formula  space group  case  functional  remark  CBM depth below vacuum [eV]  expt.
MgSO4  Pnma  (100) surface, ending in half a plane of Mg over 3 O, from the bulk band edges  HSE06  -  0.50  -
As1 O1 Y1 Zn1  P4/nmm  (0 0 1) surface, top layer half a layer of Zn, then As, from the bulk band edges  r2SCAN  -  3.23  -
Au1 Cu1 F5  P-1  (0 1 -1) surface, top layer F, then F and CuAuF, from the bulk band edges  HSE06  -  6.18  -
Ag1 In2 Sb1 Te2  Cmc2_1  (1 1 0) surface, film 13.7 angstroms in thickness  HSE06  -  3.88  -
Cu2 Ga1 In1 Se2 Te2  C2  (1 1 0) surface, top layer Te, then Ga, from the bulk band edges  r2SCAN+rVV10  -  4.56  -
BeZnS2  -  (11-20) film, about 7 Å thick ({110} on the underlying cubic axes), with O for the outermost S  HSE06  -  2.81  -
K3 Sb1 Se3  P2_13  (2 1 0) surface, top layer Sb, then K and Se, from the bulk band edges  r2SCAN+rVV10  -  1.87  -
Pt1 Se4 Te1  -  Pt_Se^0 (next to 2 Pt and 1 Te) in a sheet, calculated in a cell of 36 atoms  PBEsol  doubtful  4.58  -
K2 Mn1 S2  Ibam  (0 1 0) surface, top layer K, then S, from the bulk band edges  HSE06  -  0.31  -
Ga1 S3 Sb1  Pnma  (1 1 1) surface, top layer S, then Sb, S and S, from the bulk band edges  HSE06  -  4.58  -
RbBaMnO4  Pnma  (210) surface, ending in O over O, from the bulk band edges  r2SCAN+U  -  2.89  -
N2 Pr4 Te3  Pnma  (0 1 1) surface, top layer Te, then Pr, from the bulk band edges  HSE06  4f levels left out  3.54  -
Gd2 O15 W4  P-1  (0 1 0) surface, top layer O, then O and W, from the bulk band edges  r2SCAN  -  3.93  -
Cs1 Ga1 H4  Pnma  (1 0 0) surface, film 9.9 angstroms in thickness  vdW-DF-cx  -  0.88  -
RbNaLi6Si2O8  C2/m  (20-3) surface, ending in Li (out of Li2Si) over Rb0.5O2 (out of RbNaLi2O6), O, LiSi (out of Li2Si), Li (out of Li2Si), Rb0.5NaLi2O4 (out of RbNaLi2O6), O, LiSi (out of Li2Si) and Li2Si, from the bulk band edges  HSE06  -  -0.81  -
strontium metaborate  Pbcn  (0 0 1) surface, top layer O, then B, from the bulk band edges  r2SCAN  -  0.75  -
dicobalt chloride trihydroxide  C2/m  (1 1 0) surface, top layer half a layer of Co, then H, from the bulk band edges  r2SCAN+U  -  3.42  -
La5Mo2O12  P1  (010) surface, ending in O (out of 4 O) over LaMo2O4, from the bulk band edges  HSE06  -  3.62  -
rubidium fluoroberyllate  Pnma  (0 0 1) surface, top layer Rb, then 2 F, from the bulk band edges  r2SCAN  -  -0.73  -
Se5 Sn1 Sr4  I4  (1 1 0) surface, top layer SnSe, then SrSe, from the bulk band edges  r2SCAN+rVV10  -  3.17  -
Ba2 Ca1 S3  Immm  (1 0 0) surface, film 8.6 angstroms in thickness  HSE06  -  1.48  -
Ag4 Bi2 O5  Pnna  (1 0 1) surface, top layer BiO, then O, from the bulk band edges  r2SCAN  -  3.01  -
Ba1 Bi1 F1 Mg1  P4/nmm  (1 0 1) surface, top layer Ba, then MgF, from the bulk band edges  HSE06  -  1.47  -
CrOCl  -  sheet, +1% uniaxial strain in its plane, at right angles to a shortest lattice vector  r2SCAN  -  5.02  -
Ag1 Cu1 In2 S4  I-4  (1 0 1) surface, top layer Ag, then S, from the bulk band edges  HSE06  -  4.69  -
YScO3  Ibca  (011) surface, ending in Y2Sc2O6 over O, from the bulk band edges  HSE06  -  0.28  -
Al1 Se3 Si1  P-31m  (10-13) surface, top layer Se, then Se, half a layer of Si, Se, Al, Se and Se, from the bulk band edges  HSE06  -  3.85  -
cubic GeV4S8  -  (1 0 0) surface, top layer 2 S, then 2 S and 2 V, from the bulk band edges  HSE06  -  4.91  -
HgBeTe2  I-42d  (101) surface, ending in half a plane of Te over Hg, from the bulk band edges  HSE06  -  3.80  -
F2 O6 S2 Sn1  P2_1/c  (0 0 1) surface, top layer O, then F, from the bulk band edges  HSE06  -  2.94  -
rock-salt PbTe  Fm-3m  (210) surface, ending in PbTe over PbTe, from the bulk band edges  r2SCAN+rVV10  -  3.75  PbTe (Fm-3m): surface electron affinity = 4.6 eV
Ca3TeO6  P21/c  (10-1) surface, ending in O over O, O and Ca, from the bulk band edges  r2SCAN  -  2.26  -